r²SCAN run on orthorhombic MgNa₂F₄ [Pbam, orthorhombic] finished: electron band mass = 0.58 m0
r²SCAN run on orthorhombic Sn₄CuNiCa₂ [Amm2, orthorhombic] finished: computed electronic band gap Eg with SOC included = 0.00 eV
the study of doping limits (r²SCAN, against HSE06's band edges) run on monoclinic TiCu₂CaO₄ [P2/c, monoclinic] finished: p-type Fermi level limit above Ev = -0.28 eV, CBM energy minus n-type Fermi-level pinning energy = 1.19 eV
r²SCAN run on hexagonal Ru₆ScGe₆ [P6/mmm, hexagonal] finished: V/N = 15.4 Å^3/atom
r²SCAN run on orthorhombic InCu₂La₂ [Pbam, orthorhombic] finished: ħω_p = 2.62 eV, rms band velocity at the Fermi level = 2.84 ×10⁵ m/s, figure of merit ρ0λ = 21.7 ×10⁻¹⁶ Ω m², smallest intraband plasma frequency = 2.07 eV, largest intraband plasma frequency = 3.25 eV, electrical resistivity times electron mean free path (ρ·λ) for transport along the best axis = 15.3 ×10⁻¹⁶ Ω m²
r²SCAN+rVV10, against HSE06's band edges run on rhombohedral ScRbS₂ [R-3m, rhombohedral], phosphorus at the sulfur position (PS) finished: depth of the defect's deepest level from the nearer band edge = 1.07 eV, donor level below the CBM = 1.88 eV, dopant acceptor ionization energy EA − EV = 1.07 eV
r²SCAN run on tetragonal Nb₂Zr [I4/mmm, tetragonal] finished: electronic density of states at the Fermi level N(EF) = 1.36 per eV per atom
r²SCAN run on Mn3Pd12In [P4/mmm] finished: In 5p electron count per atom (filled states) = 1.9, centre of gravity of the occupied In 5p states with respect to the Fermi energy = -3.70 eV
r²SCAN run on hexagonal SnCuSc [P6₃mc, hexagonal] finished: 3d-projected local density of states at the Fermi level per eV per scandium atom = 0.29, 3d-projected local density of states at the Fermi level per eV per copper atom = 0.038, 5s-projected local density of states at the Fermi level per eV per tin atom = 0.003, 5p-projected local density of states at the Fermi level per eV per tin atom = 0.066
HSE06 run on orthorhombic Zn₃Ir₅ [Cmmm, orthorhombic] (remark: doubtful: it includes the strain energy of another functional's geometry) finished: ΔHf = -0.02 eV per atom
r²SCAN+U run on trigonal Ni₂CdK₃F₉ [P-3m1, trigonal] finished: magnetic moment = 0.00 μB/atom
TPSS run on orthorhombic iridium diboride (IrB₂) [Pmmn, orthorhombic] finished: optical reflectance for 589 nm light = 48.77 %, refractive index at a wavelength of 589 nm = 2.153, extinction coefficient k at 589 nm = 2.621, refractive index at a wavelength of 193 nm = 2.376, extinction coefficient k at 193 nm = 1.707
r²SCAN run on trigonal ZrCr₄Se₈ [P-3m1, trigonal], biaxial ε∥ = +2.25%, (0001) plane finished: magnetic moment = 0.90 μB/atom
r²SCAN run on orthorhombic Fe₃Y₂ [Cmce, orthorhombic] finished: ΔHf = 0.10 eV per atom
HSE06+SOC run on ε-indium monoselenide [P-6m2, hexagonal], free holes finished: Seebeck coefficient (1e+18 cm⁻³ doping, 600 K) = 511 μV/K, Seebeck coefficient (1e+19 cm⁻³ doping, 600 K) = 315 μV/K, Seebeck coefficient (1e+20 cm⁻³ doping, 600 K) = 136 μV/K
r²SCAN+rVV10 run on CsCl-type TbMg (110) on monoclinic V₂O₅ (001) finished: shortest film–substrate distance = 1.93 angstrom, potential step due to the interface dipole = -3.26 eV